Calculated properties

| Crystal | Space group | Functional | Result |
|---|---|---|---|
| Ba2Cd17 | R-3m | DFT-r2SCAN | volume of the conventional unit cell (hexagonal axes) 1382 Å³; number of atoms in the cell 57; volume per atom 24.24 Å³ |
| Hf10CoBi4Sb | I422 | DFT-PBE | volume of the conventional unit cell (32 atoms) 701.4 Å³ |
| S4Ta2Ti | C2/m | DFT-r2SCAN | volume of the conventional unit cell 244.7 Å³; number of formula units Z 2 |
| CoMnNi6 | P4/mmm | DFT-PBEsol | volume of the conventional unit cell 85.07 Å³; number of atoms in the cell 8 |
| SSe5Zn6 | Cm | DFT-PBE | volume of the conventional unit cell (Z = 2) 551.0 Å³; volume per atom 22.96 Å³ |
| VCo3 | I4/mmm | MACE-MPA-0 (machine-learned potential) | volume of the conventional unit cell 88.56 Å³; number of formula units Z 2 |
| AlIr2Zn | P4/mmm | DFT-r2SCAN | volume of the conventional unit cell (Z = 1) 53.80 Å³; volume per atom 13.45 Å³ |
| BaO5PdY2 | P4/mbm | DFT-r2SCAN | volume of the conventional unit cell (18 atoms) 249.5 Å³ |
| As2PtSr | Cmcm | PET-OMat-S (machine-learned potential) | volume of the conventional unit cell (Z = 4) 360.0 Å³; volume per atom 22.50 Å³ |
| Al2Ca2MgSe6 | P1 | DFT-PBEsol | volume of the conventional unit cell (11 atoms) 320.6 Å³; volume per atom 29.15 Å³ |
| CsTaF6 | P63/mmc | DFT-HSE06 | volume of the conventional unit cell (16 atoms) 482.1 Å³; volume per atom 30.13 Å³ |
| NbS5V | P4/nmm | DFT-PBEsol | volume of the conventional unit cell 327.3 Å³; number of formula units Z 2 |
| ordered Hf0.5Ti0.5Te2 | P2/m | r2SCAN+D3(BJ) | volume of the conventional unit cell (6 atoms) 172.9 Å³; volume per atom 28.81 Å³ |
| CMoTi | R-3m | rev-vdW-DF2 | volume of the conventional unit cell (hexagonal axes, 18 atoms) 228.5 Å³; volume per atom 12.70 Å³ |
| MnMo2W | F-43m | AM05 | volume of the conventional unit cell 226.7 Å³; number of formula units Z 4 |
| Heusler AlPt2Sc | - | BEEF-vdW | volume of the conventional unit cell 263.8 Å³; number of atoms in the cell 16; volume per atom 16.48 Å³ |
| CCl2N2S2 | Cmcm | r2SCAN+D4 | volume of the conventional unit cell 551.6 Å³; number of formula units Z 4 |
| Mo2NiSi2 | C2/m | DFT-r2SCAN | volume of the conventional unit cell 264.7 Å³; number of atoms in the cell 20 |
| B6N5Sb | Cm | DFT-PBEsol | volume of the conventional unit cell 191.8 Å³; number of formula units Z 2 |
| O5SnZr2 | P4/mmm | r2SCAN+rVV10 | volume of the conventional unit cell (Z = 1) 131.2 Å³ |
| As4GaIn3 | P-3m1 | HSE12s | volume of the conventional unit cell 176.5 Å³; number of formula units Z 1 |
| CuScSe2 | I-42d | DFT-PBE | volume of the conventional unit cell (Z = 4) 396.3 Å³ |
| PbZrO3 (lead zirconate) | R-3 | r2SCAN+rVV10 | volume of the conventional unit cell (hexagonal axes) 488.9 Å³; number of formula units Z 6 |
| GePSbZn | I2_12_12_1 | HISS | volume of the conventional unit cell 378.7 Å³; number of atoms in the cell 16 |